First-principles data

1. Ti4NbVSi4 [P4/m]: PBEsol energy of formation -0.79 eV/atom
2. Au3B2 [R-3c]: M11-L density of states within about 0.2 eV of the Fermi level 0.266 states/eV per atom
3. RuRh7 [Fm-3m]: GFN1-xTB (tight binding) volume 14.2 Å³/atom
4. alpha-Nb3Br8: r²SCAN+rVV10 net moment 0.00 μB/atom
5. MnV2Te4 [C2/m]: r2SCAN calculated band gap 0.00 eV
6. C7H5BiMoO2 [C2/c]: r²SCAN+rVV10 calculated least direct gap 1.84 eV, calculated band gap with spin-orbit coupling 1.64 eV
7. Ti3Cu2In3 [P-62m]: r2SCAN net moment 0.01 μB/atom
8. K2Au2UTe4 [C2/m]: r²SCAN+rVV10 shifted to the HSE06 gap calculated onset above band gap 0.34 eV, onset of direct absorption at 10 per μm 1.80 eV, direct absorption at 589 nm 16 per μm, efficiency of an ideal solar cell 0.5 μm thick by direct absorption 23.1 %
9. ZnNiGeO4 [P4122]: r²SCAN+U bulk modulus 193 GPa
10. V5Ni [Cmmm], at 6 GPa: MEAM (force field) (remark: without LO-TO splitting) top optical phonon 348 cm-1
11. W2O4(PO4) [P212121]: r²SCAN+U spin polarisation of current 100 %
12. Ba3GaSb3 [Pnma]: r²SCAN+rVV10 energy of formation -1.12 eV/atom